We ran PET-OMAD-S (machine-learned potential) on Ti4B3C (Pm-3m, No. 221) and found that its cell volume (Z = 1) is 87.46 Å³.
We ran r2SCAN+rVV10 on Cs2Mg3Te4 (Ibam, No. 72) and found that its cell volume (Z = 4) is 1345 Å³ and its volume per atom is 37.35 Å³.
We ran r²SCAN on Pb5Sn2S7 (Immm) and found that its cell volume is 730.4 Å³, its number of atoms in the cell is 28 and its volume per atom is 26.08 Å³.
We ran r2SCAN+rVV10 on MgAl2GeN4 (Pmn2_1, No. 31) and found that its cell volume (Z = 2) is 175.8 Å³.
When Ti2TaCu3 (P3m1) is calculated with MS2, the cell volume (6 atoms) is 87.26 Å³.
We ran r2SCAN+rVV10 on Sr3CaRh (C222_1, No. 20) and found that its cell volume is 827.6 Å³ and its number of atoms in the cell is 20.
We ran PBEsol on Fe2Ir (Cmcm, No. 63) (remark: not the ground state; doubtful) and found that its cell volume (12 atoms) is 137.7 Å³.
We ran PBEsol on ZrNiCuAl (F-43m, No. 216) and found that its cell volume is 228.0 Å³ and its number of formula units Z is 4.
When KSr7Bi3Te3 (R3, No. 146) is calculated with r2SCAN+rVV10, the cell volume (hexagonal axes, Z = 3) is 1526 Å³.
We ran r²SCAN on orthorhombic lanthanum orthotantalate and found that its cell volume (24 atoms) is 328.3 Å³.
We ran LDA on B2 CoFe and found that its cell volume is 21.19 Å³ and its number of atoms in the cell is 2.
When MgHgTe2 (P-4m2) is calculated with PBEsol, the cell volume is 135.6 Å³ and the number of atoms in the cell is 4.